First-principles data

DFT-r2SCAN predicts that InCu$_3$Ca$_4$ (No. 25) has an intraband plasma frequency of 3.90 eV, an RMS Fermi velocity of 4.90 ×10⁵ m/s, a ρλ of 17.6 ×10⁻¹⁶ Ω m², a ħω_p,min of 3.06 eV, a largest principal value of ω$_p$ of 4.58 eV and a ρλ along the most favorable axis of 13.0 ×10⁻¹⁶ Ω m².
DFT-r2SCAN predicts that IrTa$_3$Hf$_2$ (No. 194) has an intraband plasma frequency of 3.38 eV, an RMS Fermi velocity of 3.90 ×10⁵ m/s, a ρλ of 17.7 ×10⁻¹⁶ Ω m², a ħω_p,min of 3.33 eV, a largest principal value of ω$_p$ of 3.48 eV and a ρλ along the most favorable axis of 15.9 ×10⁻¹⁶ Ω m².
DFT-r2SCAN gives Ga3RuTb (#221) an intraband plasma frequency of 3.46 eV, an RMS Fermi velocity of 4.77 ×10⁵ m/s and a ρλ of 21.2 ×10⁻¹⁶ Ω m².
DFT-r2SCAN predicts that RhLaSi (No. 62) has an intraband plasma frequency of 1.45 eV, an RMS Fermi velocity of 2.67 ×10⁵ m/s, a ρλ of 67.1 ×10⁻¹⁶ Ω m², a ħω_p,min of 1.41 eV, a largest principal value of ω$_p$ of 1.50 eV and a ρλ along the most favorable axis of 61.7 ×10⁻¹⁶ Ω m².
r²SCAN+rVV10 gives PtLa$_6$S$_5$ (No. 12) an intraband plasma frequency of 1.87 eV, an RMS Fermi velocity of 2.91 ×10⁵ m/s, a ρλ of 43.1 ×10⁻¹⁶ Ω m², a ħω_p,min of 1.74 eV, a largest principal value of ω$_p$ of 2.03 eV and a ρλ along the most favorable axis of 37.0 ×10⁻¹⁶ Ω m².
DFT-r2SCAN predicts that AuRhCa$_2$ (No. 123) has an intraband plasma frequency of 4.23 eV, an RMS Fermi velocity of 7.63 ×10⁵ m/s, a ρλ of 22.3 ×10⁻¹⁶ Ω m², a ħω_p,min of 4.01 eV, a largest principal value of ω$_p$ of 4.33 eV and a ρλ along the most favorable axis of 21.8 ×10⁻¹⁶ Ω m².
DFT-r2SCAN predicts that Cu$_2$SmLiP$_2$ (No. 164) has an intraband plasma frequency of 2.08 eV, an RMS Fermi velocity of 6.40 ×10⁵ m/s, a ρλ of 75.1 ×10⁻¹⁶ Ω m², a ħω_p,min of 1.97 eV, a largest principal value of ω$_p$ of 2.28 eV and a ρλ along the most favorable axis of 66.5 ×10⁻¹⁶ Ω m².
DFT-r2SCAN gives NiFe$_6$Ge$_6$ (No. 71) an intraband plasma frequency of 1.95 eV, an RMS Fermi velocity of 2.01 ×10⁵ m/s, a ρλ of 28.8 ×10⁻¹⁶ Ω m², a ħω_p,min of 1.51 eV, a largest principal value of ω$_p$ of 2.25 eV and a ρλ along the most favorable axis of 20.5 ×10⁻¹⁶ Ω m².
DFT-r2SCAN predicts that Y3Ir5B2 (P4/mbm) has an intraband plasma frequency of 3.12 eV, an RMS Fermi velocity of 5.08 ×10⁵ m/s, a ρλ of 27.5 ×10⁻¹⁶ Ω m², a ħω_p,min of 2.60 eV, a largest principal value of ω$_p$ of 3.95 eV and a ρλ along the most favorable axis of 16.3 ×10⁻¹⁶ Ω m².
DFT-r2SCAN gives In$_2$MnSc$_6$ (No. 189) an intraband plasma frequency of 2.74 eV, an RMS Fermi velocity of 3.04 ×10⁵ m/s, a ρλ of 23.6 ×10⁻¹⁶ Ω m², a ħω_p,min of 1.11 eV, a largest principal value of ω$_p$ of 4.48 eV and a ρλ along the most favorable axis of 9.91 ×10⁻¹⁶ Ω m².
r²SCAN+rVV10 gives Sn$_4$PaS$_7$ (No. 8) an intraband plasma frequency of 1.43 eV, an RMS Fermi velocity of 2.23 ×10⁵ m/s, a ρλ of 55.9 ×10⁻¹⁶ Ω m², a ħω_p,min of 0.63 eV, a largest principal value of ω$_p$ of 1.74 eV and a ρλ along the most favorable axis of 35.7 ×10⁻¹⁶ Ω m².
DFT-r2SCAN predicts that AgRhCa (No. 74) has an intraband plasma frequency of 3.76 eV, an RMS Fermi velocity of 3.79 ×10⁵ m/s, a ρλ of 14.5 ×10⁻¹⁶ Ω m², a ħω_p,min of 3.08 eV, a largest principal value of ω$_p$ of 4.64 eV and a ρλ along the most favorable axis of 10.9 ×10⁻¹⁶ Ω m².